O6OsSr3 (P-1, no. 2); r²SCAN; bulk over shear modulus: 3.72; longitudinal sound speed: 4.91 km/s; transverse sound speed: 2.18 km/s; mean sound speed: 2.47 km/s; Debye temperature: 299 K; minimum lattice thermal conductivity: 0.86 W/(m K)
Pd3Pt2Sr (P6/mmm, no. 191); r²SCAN; electrons per atom (filled shells, Pd 4d): 9.3; band centre from the Fermi level (filled shells, Pd 4d): -2.68 eV; electrons per atom (filled shells, Pt 5d): 9.1; band centre from the Fermi level (filled shells, Pt 5d): -2.53 eV
Ta(110) in contact with Ti2N(101); r²SCAN+rVV10; work of separation: 3.79 J/m²; work of adhesion (at most twice the metal's surface energy): 3.79 J/m²; contact angle: 71 degrees; spacing: 1.88 Å
Ag2Br7Fr3 (I4/mmm, no. 139); r²SCAN+rVV10; volume: 35 Å³ per atom
As2BaCaO7 (P-1, no. 2); r²SCAN; electrons per atom (filled shells, Ba 5p): 5.9; band centre from the valence band top (filled shells, Ba 5p): -9.76 eV; electrons per atom (filled shells, As 4s): 0.5; band centre from the valence band top (filled shells, As 4s): -7.81 eV; electrons per atom (filled shells, As 4p): 1.2; band centre from the valence band top (filled shells, As 4p): -4.12 eV
ordered SnSe1.5S0.5 (Pm, no. 6); r²SCAN+rVV10; bulk modulus: 33 GPa
SnP (R3m); r²SCAN+rVV10; density: 4.671 g/cm³; mean distance to the nearest neighbour: 2.536 Å; lattice constant a: 3.921 Å; lattice constant c: 23.98 Å; mean distance from the Sn site to its 4 nearest neighbours: 2.615 Å [expt.: SnP (hexagonal): density = 4.98 g/cm³ (298 K)]
cubic NbN(100)/Li2Te(110) stack; r²SCAN+rVV10 with HSE06 band edges (remark: this method failed a lab check: a barrier's change between two metals on one substrate); electron barrier: 1.23 eV; hole barrier: 1.69 eV